Simulation summary

At the PBEsol+SOC level, Se substituting for Al in delafossite CuAlO2 [R-3m] (1 in 7) shows a total magnetic moment per cell of 0.981 μ_B, a largest atomic spin magnetic moment of 0.386 μ_B and a maximum absolute site-resolved orbital moment m_orb of 0.004 μ_B.
According to DFT (r2SCAN), Bi substituting for Ge in alpha-PbO2-type GeO2 [Pbcn] (1 in 8) (remark: doubtful: the moment doesn't fit the electron count, so bands are partly filled on this k-mesh) has a total magnetic moment per cell of 0.781 μ_B and a largest atomic spin magnetic moment of 0.142 μ_B.
At the BEEF-vdW level, Ir incorporated on the Si sublattice in chalcopyrite ZnSiAs₂ (1 out of 8) (remark: doubtful: the moment doesn't fit the electron count, so bands are partly filled on this k-mesh) shows a total magnetic moment per cell of 0.776 μ_B and a largest atomic spin magnetic moment of 0.288 μ_B.
At the AM05 level, the neutral Cl self-interstitial in RbKTl₂Cl₄ [#10] (simulation box of 32 atoms) shows a total magnetic moment per cell of 1 μ_B and a largest atomic spin magnetic moment of 0.429 μ_B.
According to r2SCAN+D3(BJ), Sb incorporated on the Se sublattice (site 4 of 5) in Hf₄S₃Se₅ [#156] (1 out of 20) (remark: doubtful: the moment doesn't fit the electron count, so bands are partly filled on this k-mesh) has a total magnetic moment per cell of 0.556 μ_B and a largest atomic spin magnetic moment of 0.191 μ_B.
At the r2SCANh level, a neutral Br vacancy (site 2 of 2) in Ag4Br3I [I-42m] (32-atom cell) (remark: doubtful) shows a total magnetic moment per cell of 0.998 μ_B.
At the DFT (PBEsol) level, As substituting for Te in Na3TeH [P63/mmc] (1 in 6) shows a total magnetic moment per cell of 1 μ_B and a largest atomic spin magnetic moment of 0.232 μ_B.
At the r2SCAN+rVV10 level, Li incorporated on the Sn sublattice in cubic SnO₂ [#205] (1 out of 16) shows a total magnetic moment per cell of 3 μ_B and a largest atomic spin magnetic moment of 0.381 μ_B.
According to AM05, Cr substituting for Ge in α-GeTe [R3m] (3.7% Cr) has a total magnetic moment per cell of 4 μ_B and a largest atomic spin magnetic moment of 3.823 μ_B.
According to r2SCAN+rVV10, Fe incorporated on the vanadium sublattice in Hf₂TiV₂S₁₀ [#164] (1 out of 6) has a total magnetic moment per cell of 9 μ_B and a largest atomic spin magnetic moment of 3.317 μ_B.
At the DFT (PBEsol) level, a neutral vacant Zn site in Mg₂HgZnTe₄ [#156] (simulation box of 32 atoms) (remark: doubtful) shows a total magnetic moment per cell of 0.259 μ_B and a largest atomic spin magnetic moment of 0.042 μ_B.
According to r2SCAN+rVV10, S incorporated on the Br sublattice in CsScCdBr₆ [#149] (1 out of 18) has a total magnetic moment per cell of 1 μ_B and a largest atomic spin magnetic moment of 0.617 μ_B.
At the DFT (r2SCAN) level, Pd incorporated on the Au sublattice (site 3 of 3) in NiAu₃ [#139] (8.33% Pd substitution) (remark: doubtful) shows a total magnetic moment per cell of 0.024 μ_B, a largest atomic spin magnetic moment of 0.829 μ_B and a spin polarization near the Fermi level of 1.13 %.
At the DFT (PBEsol) level, a neutral Co-on-Ge antisite defect in åkermanite-type Ba₂CoGe₂O₇ (simulation box of 24 atoms) shows a total magnetic moment per cell of 11 μ_B and a largest atomic spin magnetic moment of 2.634 μ_B.
According to DFT (r2SCAN), P substituting for O (site 1 of 3) in Sr2MgMoO6 [P-1] (1 in 18) has a total magnetic moment per cell of 1 μ_B and a largest atomic spin magnetic moment of 0.480 μ_B.
According to DFT (r2SCAN), Hf incorporated on the Cu sublattice in chalcopyrite-type CuPN₂ (1 out of 10) has a total magnetic moment per cell of 2.926 μ_B and a largest atomic spin magnetic moment of 0.648 μ_B.
According to DFT-LDA, a neutral vacant Y site in CsRbY₂Se₄ [#187] (simulation box of 32 atoms) (remark: doubtful) has a total magnetic moment per cell of 1.024 μ_B.
At the hybrid DFT (HSE06) level, Cu incorporated on the Mn sublattice in MnHg₃Se₄ [#215] (1 out of 4) shows a total magnetic moment per cell of 14 μ_B and a largest atomic spin magnetic moment of 4.449 μ_B.
At the DFT (r2SCAN) level, W incorporated on the Ga sublattice in cubic GaAs (1 out of 16) shows a total magnetic moment per cell of 1 μ_B and a largest atomic spin magnetic moment of 0.700 μ_B.
According to PBEsol+SOC, Re incorporated on the Sn sublattice in SnSb₂Te₄ [#166] (1 out of 4) (remark: doubtful: the moment doesn't fit the electron count, so bands are partly filled on this k-mesh) has a total magnetic moment per cell of 0.879 μ_B, a largest atomic spin magnetic moment of 0.489 μ_B and a maximum absolute site-resolved orbital moment m_orb of 0.308 μ_B.
At the PBEsol+SOC level, Ni incorporated on the Li sublattice (next to 3 Bi) in Li₂Ba₂SbBi [#187] (1 out of 8) (remark: doubtful: the moment doesn't fit the electron count, so bands are partly filled on this k-mesh) shows a total magnetic moment per cell of 0.649 μ_B, a largest atomic spin magnetic moment of 0.377 μ_B and a maximum absolute site-resolved orbital moment m_orb of 0.054 μ_B.